First-principles data

tetragonal Tl2AuCl4 (space group P4/mmm) was studied in r2SCAN+rVV10, where its magnetic moment per atom equals 0.00 Bohr magnetons per atom.